Calculated properties

| compound | space group | case | functional | remark | result |
|---|---|---|---|---|---|
| ordered In0.5Ga0.5 | P2_1/m | - | DFT (r2SCAN) | - | 5s-projected local density of states at the Fermi level per eV per indium atom 0.10; 5p-projected local density of states at the Fermi level per eV per indium atom 0.23; 4s-projected local density of states at the Fermi level per eV per gallium atom 0.076; 4p-projected local density of states at the Fermi level per eV per gallium atom 0.29 |
| Cs2K3CuAs2 | P6_3/mmc | - | r2SCAN+rVV10 | - | size of the Cu NMR quadrupolar coupling CQ 45.8 MHz; highest ν_NQR(Cu) 22.9 MHz; As-site Vzz -0.39 ×10²¹ V/m²; As-site field-gradient asymmetry parameter 0.00; size of the As NMR quadrupolar coupling CQ 2.93 MHz; highest ν_NQR(As) 1.46 MHz |
| SrSbAsO6 | P312 | (0001) surface, ending in half a plane of Sr over 3 O, from the bulk band edges | hybrid DFT (HSE06) | - | E_vac − E_VBM 5.47 eV |
| Be4ZnSe5 | I-4m2 | - | SevenNet-l3i5 (machine-learned potential) | without LO-TO splitting | highest optical phonon frequency at Γ 570 1/cm |
| LiLaMg2Ge2 | P-3m1 | - | DFT (r2SCAN) | - | fraction of incident sunlight absorbed by an opaque specimen 52 %; daylight transmittance of a 10 nm film 24 %; hyperbolic bandwidth 0.00 eV; average imaginary part of the interband relative permittivity (800–2500 nm) 15 |
| C16H16N2O2S | P-1 | - | r2SCAN+rVV10 | - | closest H–N contact distance 1.02 Å; closest C–H contact distance 1.08 Å; closest C–O contact distance 1.24 Å; closest C–N contact distance 1.34 Å; C–C nearest-neighbor distance 1.38 Å; closest C–S contact distance 1.67 Å |
| NaCrU2O8 | Cmmm | - | r2SCAN+U | - | size of the spin moment per chromium atom with spin-orbit interaction included 2.45 μB; net spin magnetisation including spin-orbit coupling 3.00 μB per formula unit |
| CsTl2HCl4 | Fmm2 | - | r2SCAN shifted to the HSE06 gap with spin–orbit coupling | - | calculated absorption onset energy minus bandgap 0.56 eV; energy at which direct absorption first reaches 10 per micrometre 3.92 eV; 589 nm absorption coefficient due to k-conserving transitions 0.00 per μm; photovoltaic efficiency limit of a 0.5 μm film from direct optical transitions 4.0 % |